Computed values

Within r²SCAN+rVV10, Pd2TeI2 (space group No. 66) is found to have a total magnetic moment of 0.00 μB per formula unit.

FePt6Pd (space group No. 25) was studied in optB88-vdW (remark: another spin order may be lower), where its total magnetic moment equals 4.45 μB per formula unit.

Within DFT (PBE), padmaite (BiPdSe) is found to have a total magnetic moment of 0.00 μB per formula unit.

ScCu4Al (space group F-43m) was studied in DFT-LDA, where its total magnetic moment equals 0.00 μB per formula unit.

Within DFT (PBEsol), Pd2CoNi4 (space group No. 44) (remark: another spin order may be lower) is found to have a total magnetic moment of 5.19 μB per formula unit.

MnPd2O6 (space group No. 6) was studied in r²SCAN+U (remark: the magnetic order is undecided), where its total magnetic moment equals 3.00 μB per formula unit.

Within r²SCAN+rVV10, Tl3InSe4 (space group No. 121) is found to have a total magnetic moment of 0.00 μB per formula unit.

Nd4Te3S4 (space group No. 12) was studied in DFT (PBE) (remark: 4f moments left out), where its total magnetic moment equals 0.00 μB per formula unit.

Within r2SCAN meta-GGA, ScTiC2 (space group R-3m) is found to have a total magnetic moment of 0.00 μB per formula unit.

Y2Cr2S5 (space group No. 14) was studied in r²SCAN+rVV10, where its total magnetic moment equals 0.00 μB per formula unit.

Sr2AlO4 (space group No. 139) was studied in r2SCAN meta-GGA, where its total magnetic moment equals 1.00 μB per formula unit.

Within r2SCAN meta-GGA, Sc2Rh5BeB2 (space group P4/mbm) is found to have a total magnetic moment of 0.00 μB per formula unit.

Y2NiSi2 (space group No. 63) was studied in r2SCAN meta-GGA, where its total magnetic moment equals 0.22 μB per formula unit.

MnFeNiGa (space group No. 216) was studied in DFT-LDA, where its total magnetic moment equals 3.95 μB per formula unit.

TiNb4MoSn2 (space group P-4m2) was studied in r2SCAN meta-GGA, where its total magnetic moment equals 0.00 μB per formula unit.

Ca5Si2N6 (space group No. 15) was studied in r2SCAN meta-GGA, where its total magnetic moment equals 0.00 μB per formula unit.

LiPr2(CN2)2F3 (space group C2/c) was studied in r²SCAN+rVV10 (remark: 4f moments left out), where its total magnetic moment equals 0.00 μB per formula unit.

α-CoSn3 was studied in r²SCAN+rVV10, where its total magnetic moment equals 0.00 μB per formula unit.

Within DFT (PBEsol), Ni2GeO4F2 (space group No. 62) (remark: another spin order may be lower) is found to have a total magnetic moment of 2.00 μB per formula unit.

Within DFT (PBEsol), Cr2MnAs3 (space group No. 164) (remark: doubtful: the run may have ended in a false, metastable or unconverged electronic or spin state; another spin order may be lower) is found to have a total magnetic moment of 3.60 μB per formula unit.

Within HSE06 hybrid DFT, Ni7O8 (space group No. 225) is found to have a total magnetic moment of 0.00 μB per formula unit.

BeIn2Si4As8 (space group No. 82) was studied in r²SCAN+rVV10, where its total magnetic moment equals 0.00 μB per formula unit.

HfNi2Be2 (space group No. 139) was studied in r2SCAN meta-GGA, where its total magnetic moment equals 0.00 μB per formula unit.

CsC6 (space group No. 166) was studied in r²SCAN+rVV10, where its total magnetic moment equals 0.00 μB per formula unit.